Computed values

Crystal  Symmetry  Method  Remark  Result
CsLiBe2I3BrCl2  P1  r2SCAN+rVV10  -  total spin moment 0.00 μB/formula unit
half-Heusler TmNiBi  -  r2SCAN  4f moments left out  magnetic moment 0.00 μB/formula unit
In2CdMnCl6  R3  PBEsol  another spin order may be lower  magnetic moment per formula unit 5.0 μB
EuMg2  P6/mmm  PBEsol  other calculations of this phase find no net moment  net moment per formula unit 7.23 μB
ZrV2S2Se4  C2  rVV10  another spin order may be lower  magnetic moment 2.14 μB per formula unit
Ce2Co3Ni  R-3m  PBE  -  net moment per formula unit 0.00 μB
Yb5Co4Ge10  P4/mbm  r2SCAN  -  net moment 0.00 μB/formula unit
Mn4Fe2Pd2CoNi3  I4mm  PBEsol  another spin order may be lower  magnetic moment 24.53 μB/formula unit
Na2AgSb  Cmcm  r2SCAN  -  total spin moment 0.00 μB/formula unit
CuScS2  P3m1  HSEsol  -  total magnetic moment 0.00 μB per formula unit
BeAl2SiN4  I-4  HSE06+D3  -  magnetic moment 0.00 μB/formula unit
ZrFe3Ge2  Pnma  r2SCAN  the magnetic order is undecided  total magnetic moment per formula unit 0.00 μB